Simulation summary

[r2SCAN+rVV10] Rb2K2ZnSb2 in R-3m, #166: Rb 4p orbital occupancy per atom = 6.0, Rb 4p-band center vs. VBM (occupied states) = -11.90 eV, K 3p orbital occupancy per atom = 6.0, K 3p-band center vs. VBM (occupied states) = -14.50 eV, Zn 3d orbital occupancy per atom = 10, Zn 3d-band center vs. VBM (occupied states) = -6.82 eV
[DFT-r2SCAN] MgRh5 in Cm, #8: Rh 4d orbital occupancy per atom = 8.3, centroid of the occupied Rh 4d PDOS (EF = 0) = -2.90 eV
[DFT-r2SCAN] Ca2YMgS4 in P2/m, #10: Y 4d orbital occupancy per atom = 2.1, S 3p orbital occupancy per atom = 5.2, centroid of the occupied S 3p PDOS (EF = 0) = -5.09 eV
[DFT-r2SCAN] CaScSn2 in Amm2: Sc 3d orbital occupancy per atom = 1.8, centroid of the occupied Sc 3d PDOS (EF = 0) = -1.34 eV, Sn 5s orbital occupancy per atom = 1.5, centroid of the occupied Sn 5s PDOS (EF = 0) = -7.54 eV, Sn 5p orbital occupancy per atom = 3.3, centroid of the occupied Sn 5p PDOS (EF = 0) = -2.39 eV
[r2SCAN+U] Ba2FeCmO6 in Fm-3m, #225: per-atom curium 5f orbital population (occupied states) = 6.9, Cm 5f band centre vs. EF (occupied states) = -2.17 eV, O 2p orbital occupancy per atom = 5.0, centroid of the occupied O 2p PDOS (EF = 0) = -2.69 eV
[r2SCAN+rVV10] SrBi2Ta2O9 (strontium bismuth tantalum oxide) in Cmc2_1, #36: O 2p orbital occupancy per atom = 5.0, O 2p-band center vs. VBM (occupied states) = -2.34 eV
[r2SCAN+rVV10] C10H12CdCl2CuN4O7 in P-1, #2: O 2p orbital occupancy per atom = 4.9, O 2p-band center vs. VBM (occupied states) = -3.81 eV, N 2p orbital occupancy per atom = 3.2, N 2p-band center vs. VBM (occupied states) = -4.86 eV, H 1s orbital occupancy per atom = 0.5, H 1s-band center vs. VBM (occupied states) = -6.56 eV
[DFT-r2SCAN] Sr2Pd4Bi3As in P-4m2, #115: Pd 4d orbital occupancy per atom = 9.4, centroid of the occupied Pd 4d PDOS (EF = 0) = -3.05 eV, Bi 6s orbital occupancy per atom = 1.8, centroid of the occupied Bi 6s PDOS (EF = 0) = -11.30 eV, Bi 6p orbital occupancy per atom = 3.6, centroid of the occupied Bi 6p PDOS (EF = 0) = -3.02 eV
[r2SCAN+rVV10] CdC10N2H8Br2 in Cmmm, #65: C 2p orbital occupancy per atom = 2.8, C 2p-band center vs. VBM (occupied states) = -5.19 eV, Br 4p orbital occupancy per atom = 5.7, Br 4p-band center vs. VBM (occupied states) = -1.14 eV
[DFT-r2SCAN] HfTiAuIn in P4mm, #99: Hf 5d orbital occupancy per atom = 3.2, centroid of the occupied Hf 5d PDOS (EF = 0) = -2.04 eV, Ti 3d orbital occupancy per atom = 2.9, centroid of the occupied Ti 3d PDOS (EF = 0) = -1.57 eV, Au 5d orbital occupancy per atom = 9.5, centroid of the occupied Au 5d PDOS (EF = 0) = -5.26 eV
[DFT-r2SCAN] AuZn2 in Cmcm: Au 5d orbital occupancy per atom = 9.8, centroid of the occupied Au 5d PDOS (EF = 0) = -5.27 eV, Zn 3d orbital occupancy per atom = 10, centroid of the occupied Zn 3d PDOS (EF = 0) = -7.87 eV
[DFT-r2SCAN] NiPd5Au2 in Pbam: Ni 3d orbital occupancy per atom = 8.6, centroid of the occupied Ni 3d PDOS (EF = 0) = -2.36 eV, Pd 4d orbital occupancy per atom = 9.4, centroid of the occupied Pd 4d PDOS (EF = 0) = -2.33 eV, Au 5d orbital occupancy per atom = 9.7, centroid of the occupied Au 5d PDOS (EF = 0) = -4.17 eV
[r2SCAN+rVV10] LaTiSb2 in P4/nmm, #129: Sb 5s orbital occupancy per atom = 1.6, centroid of the occupied Sb 5s PDOS (EF = 0) = -9.63 eV, Sb 5p orbital occupancy per atom = 3.5, centroid of the occupied Sb 5p PDOS (EF = 0) = -3.00 eV
[r2SCAN+rVV10] RbHgNpTe3 in Cmcm, #63: Rb 4p orbital occupancy per atom = 6.0, Rb 4p-band center vs. VBM (occupied states) = -11.91 eV, Hg 5d orbital occupancy per atom = 9.9, Hg 5d-band center vs. VBM (occupied states) = -7.73 eV, Np 6d orbital occupancy per atom = 2.0, Np 5f orbital occupancy per atom = 4.2
[DFT-r2SCAN] Y2PtSi2 in P4/mbm, #127: Y 4d orbital occupancy per atom = 2.3, centroid of the occupied Y 4d PDOS (EF = 0) = -2.35 eV, Pt 5d orbital occupancy per atom = 8.9, centroid of the occupied Pt 5d PDOS (EF = 0) = -4.08 eV, Si 3p orbital occupancy per atom = 2.9, centroid of the occupied Si 3p PDOS (EF = 0) = -3.43 eV
[r2SCAN+rVV10] C5H3AgBrNO3S in C2/c, #15: N 2p orbital occupancy per atom = 3.3, N 2p-band center vs. VBM (occupied states) = -4.82 eV, H 1s orbital occupancy per atom = 0.7, H 1s-band center vs. VBM (occupied states) = -6.67 eV, S 3p orbital occupancy per atom = 1.3, S 3p-band center vs. VBM (occupied states) = -7.12 eV
[DFT-r2SCAN] RbSrZnF6 in Imma, #74: Rb 4p orbital occupancy per atom = 6.0, Rb 4p-band center vs. VBM (occupied states) = -6.82 eV, Zn 3d orbital occupancy per atom = 9.7, Zn 3d-band center vs. VBM (occupied states) = -4.63 eV, F 2p orbital occupancy per atom = 5.7, F 2p-band center vs. VBM (occupied states) = -1.54 eV
[r2SCAN+rVV10] CAs2O5 in P1, #1: C 2p orbital occupancy per atom = 1.4, C 2p-band center vs. VBM (occupied states) = -6.56 eV, As 4s orbital occupancy per atom = 1.5, As 4s-band center vs. VBM (occupied states) = -7.08 eV, As 4p orbital occupancy per atom = 1.7, As 4p-band center vs. VBM (occupied states) = -4.15 eV
[DFT-r2SCAN] CaMnRhSi2 in I-4m2, #119: Mn 3d orbital occupancy per atom = 5.8, centroid of the occupied Mn 3d PDOS (EF = 0) = -2.80 eV, Rh 4d orbital occupancy per atom = 8.5, centroid of the occupied Rh 4d PDOS (EF = 0) = -3.22 eV, Si 3p orbital occupancy per atom = 3.2, centroid of the occupied Si 3p PDOS (EF = 0) = -3.36 eV
[DFT-r2SCAN] BaAlSi4O3N5 in Cmc21: Ba 5p orbital occupancy per atom = 5.9, Ba 5p-band center vs. VBM (occupied states) = -11.99 eV, Al 3p orbital occupancy per atom = 0.8, Al 3p-band center vs. VBM (occupied states) = -4.25 eV, Si 3p orbital occupancy per atom = 1.1, Si 3p-band center vs. VBM (occupied states) = -5.42 eV
[DFT-r2SCAN] CePt2In7 in I4/mmm, #139: In 5s orbital occupancy per atom = 1.1, centroid of the occupied In 5s PDOS (EF = 0) = -5.64 eV, In 5p orbital occupancy per atom = 1.9, centroid of the occupied In 5p PDOS (EF = 0) = -3.21 eV
[r2SCAN+U] BeCr2O4 (beryllium chromite) in Pnma, #62: Cr 3d orbital occupancy per atom = 4.1, Cr 3d-band center vs. VBM (occupied states) = -2.03 eV, O 2p orbital occupancy per atom = 5.0, O 2p-band center vs. VBM (occupied states) = -3.63 eV
[DFT-r2SCAN] LaNiAu2 in Cmcm, #63: La 5d orbital occupancy per atom = 2.3, centroid of the occupied La 5d PDOS (EF = 0) = -2.89 eV, La 4f orbital occupancy per atom = 0.2, centroid of the occupied La 4f PDOS (EF = 0) = -2.20 eV, Ni 3d orbital occupancy per atom = 9.0, centroid of the occupied Ni 3d PDOS (EF = 0) = -1.27 eV
[DFT-r2SCAN] Sb4O4(SO4)(OH)2 in Pca2_1, #29: H 1s orbital occupancy per atom = 0.3, H 1s-band center vs. VBM (occupied states) = -6.26 eV, S 3p orbital occupancy per atom = 1.2, S 3p-band center vs. VBM (occupied states) = -6.62 eV
[DFT-r2SCAN] Sr2Pd3AgIn4 in P-4m2, #115: Pd 4d orbital occupancy per atom = 9.4, centroid of the occupied Pd 4d PDOS (EF = 0) = -3.00 eV, Ag 4d orbital occupancy per atom = 9.8, centroid of the occupied Ag 4d PDOS (EF = 0) = -5.29 eV, In 5s orbital occupancy per atom = 1.3, centroid of the occupied In 5s PDOS (EF = 0) = -5.63 eV
[DFT-r2SCAN] Hf4Rh7Sn6 in Im-3m: Sn 5p orbital occupancy per atom = 2.8, centroid of the occupied Sn 5p PDOS (EF = 0) = -3.94 eV
[DFT-r2SCAN] Y5Rh2Sn in I4/mcm: Y 4d orbital occupancy per atom = 1.9, centroid of the occupied Y 4d PDOS (EF = 0) = -1.93 eV, Rh 4d orbital occupancy per atom = 8.4, centroid of the occupied Rh 4d PDOS (EF = 0) = -2.55 eV, Sn 5s orbital occupancy per atom = 1.4, centroid of the occupied Sn 5s PDOS (EF = 0) = -7.65 eV
[DFT-r2SCAN] NbRhPd2 in I4/mmm, #139: Nb 4d orbital occupancy per atom = 4.0, centroid of the occupied Nb 4d PDOS (EF = 0) = -3.06 eV, Rh 4d orbital occupancy per atom = 8.3, centroid of the occupied Rh 4d PDOS (EF = 0) = -2.58 eV, Pd 4d orbital occupancy per atom = 9.2, centroid of the occupied Pd 4d PDOS (EF = 0) = -3.37 eV
[DFT-r2SCAN] MgInGa in F-43m: Ga 4p orbital occupancy per atom = 2.9, centroid of the occupied Ga 4p PDOS (EF = 0) = -3.12 eV
[DFT-r2SCAN] La4Rh3Pd in Pmm2: La 5d orbital occupancy per atom = 2.1, centroid of the occupied La 5d PDOS (EF = 0) = -2.23 eV, La 4f orbital occupancy per atom = 0.2, centroid of the occupied La 4f PDOS (EF = 0) = -1.92 eV, Rh 4d orbital occupancy per atom = 8.4, centroid of the occupied Rh 4d PDOS (EF = 0) = -2.20 eV
[DFT-r2SCAN] KAu5 in P6/mmm, #191: K 3p orbital occupancy per atom = 6.0, centroid of the occupied K 3p PDOS (EF = 0) = -14.36 eV, Au 5d orbital occupancy per atom = 9.8, centroid of the occupied Au 5d PDOS (EF = 0) = -4.30 eV
[DFT-r2SCAN] VPd6Pt2 in Fmmm, #69: V 3d orbital occupancy per atom = 3.6, centroid of the occupied V 3d PDOS (EF = 0) = -2.59 eV, Pd 4d orbital occupancy per atom = 9.3, centroid of the occupied Pd 4d PDOS (EF = 0) = -2.91 eV, Pt 5d orbital occupancy per atom = 9.0, centroid of the occupied Pt 5d PDOS (EF = 0) = -3.41 eV